- Mn3Fe2Si3 [P63/mcm]: r2SCAN with spin-orbit coupling in second variation r2SCAN m_orb at the site with the largest local moment 0.012 Bohr magnetons